Simulation summary

At the r2SCAN shifted to the HSE06 gap level, monoclinic K2 O6 Pu1 Sr2 (space group C2/m, No. 12) shows a refractive index extrapolated to infinite wavelength of 1.80, a high-frequency dielectric constant ε_∞ of 3.24, a 589 nm refractive index of 1.85, an optical birefringence (λ → ∞) of 0.105, a birefringence Δn at 589 nm of 0.129 and a photon energy at which the direct absorption coefficient reaches 1 μm⁻¹ of 2.71 eV.
At the r2SCAN meta-GGA level, MoRh2Pt (space group Amm2) shows a Mo 4d partial density of states at the Fermi level per eV per Mo atom of 0.86, a Rh 4d partial density of states at the Fermi level per eV per Rh atom of 0.95 and a Pt 5d partial density of states at the Fermi level per eV per Pt atom of 0.58.